Computed values

AgSn in Cmcm, No. 63 / r²SCAN / shortest Ag–Ag distance: 2.87 angstrom / shortest Ag–Sn bond length: 2.89 angstrom
C<sub>36</sub>H<sub>30</sub>Cl<sub>6</sub>Te<sub>3</sub> in R-3, No. 148 / r²SCAN+rVV10 / V<sub>zz</sub>(Cl): 17.1 ×10²¹ V/m² / quadrupole asymmetry parameter for chlorine: 0.07 / magnitude of the Cl quadrupole coupling constant: 33.7 MHz / highest ν<sub>NQR</sub>(Cl): 16.9 MHz
corundum-type V2O3 in R-3c / PBEsol+U / largest local spin magnetic moment μ<sub>spin</sub>: 1.936 μB [measured: ordered moment = 1.2 μB (for V)]
Ag<sub>3</sub>TiF<sub>7</sub> in R3m, No. 160, +2% uniaxial strain along [11-20], other dimensions held / GGA-PBEsol / wavenumber of the lowest-lying optical phonon at the Brillouin zone centre (negative if imaginary): 36.35 cm-1 / average electronic part of the relative permittivity: 3.911 / polarization-averaged long-wavelength refractive index: 1.978
Ta<sub>4</sub>Pt<sub>5</sub>Zn in P4/mmm, No. 123 / r²SCAN / ε<sub>2</sub>^inter(0.5 eV): 49 / ε<sub>2</sub>^inter(0.75 eV): 30 / ε<sub>2</sub>^inter(1 eV): 35 / ε<sub>2</sub>^inter(1.25 eV): 36 / ε<sub>2</sub>^inter(1.5 eV): 34 / ε<sub>2</sub>^inter(2 eV): 27
CsCaTiBr6 in C2 / r²SCAN+U+rVV10 / average volume per atom: 38.5 Å³ per atom
D019 Ti3In in P63/mmc, Na substituting for Ti, 5.56% Na / r²SCAN / density of states within about 0.4 eV of the Fermi energy: 1.158 states/eV per atom
HZO (HfZrO<sub>4</sub>) in Pc, No. 7, aluminum–lanthanum complex (AlZr–LaZr), an ordered alloy / HSE (remark: the host may rearrange around Al_Zr–La_Zr(0)) / M<sub>tot</sub> (q = 0): 0 μB
C<sub>10</sub>H<sub>20</sub>MgO<sub>12</sub> in P-1, No. 2 / r²SCAN+rVV10 shifted to the HSE06 gap / n(589 nm) at 50° from the a axis: 1.51 / n at 589 nm along the indicatrix axis 30° from the crystallographic c axis: 1.72 / 589 nm refractive index along an indicatrix axis inclined at 33° to b: 1.76
MgHgCd2Se4 in I-42m, Mg vacancy / DD-RSH-CAM / charge-state transition level (4+/2+) referenced to the VBM: 0.26 eV / charge-state transition level (4+/2+) under the CBM: 1.85 eV / charge-state transition level (2+/0) referenced to the VBM: 0.87 eV / charge-state transition level (2+/0) under the CBM: 1.24 eV / charge-state transition level (0/2−) referenced to the VBM: 1.30 eV / charge-state transition level (0/2−) under the CBM: 0.81 eV
Cs<sub>3</sub>Pm<sub>3</sub>PaS<sub>8</sub> in R-3m, No. 166 / r²SCAN+rVV10 / shortest Pa–S bond length: 2.75 angstrom / shortest Pm–S bond length: 2.82 angstrom / shortest Cs–S bond length: 3.50 angstrom
Ti<sub>2</sub>Mn<sub>2</sub>Ir<sub>2</sub>ZnAl in P-4m2, No. 115 / r²SCAN / ΔE<sub>f</sub>: -0.63 eV per atom
Zn<sub>2</sub>SnGeAs<sub>4</sub>(001) in I-4, No. 82, terminated by a half-occupied layer of As over ZnSn, from the bulk band edges / r²SCAN / surface ionization potential (IP): 5.03 eV
LiAg2SbCl6 in R3 / HSE / calculated energy band gap: 4.02 eV
bismuth oxyselenide (Bi<sub>2</sub>O<sub>2</sub>Se) in I4/mmm, No. 139 / r²SCAN for the defects, against the other code's G0W0 band edges / p-type doping limit above the G0W0 VBM: 0.52 eV / n-type doping limit below the G0W0 CBM: -0.69 eV
Sr<sub>2</sub>Pd<sub>3</sub>AgAs<sub>4</sub> in P-4m2, No. 115 / r²SCAN / free-carrier plasma frequency: 3.99 eV / rms band velocity at the Fermi level: 6.27 ×10⁵ m/s / resistivity–mean free path product (ρλ): 20.2 ×10⁻¹⁶ Ω m² / ω<sub>p</sub>,min: 3.06 eV / Drude plasma energy (maximum over directions): 4.39 eV / product of bulk resistivity and mean free path (ρ<sub>0λ</sub>) along the optimal axis: 16.7 ×10⁻¹⁶ Ω m²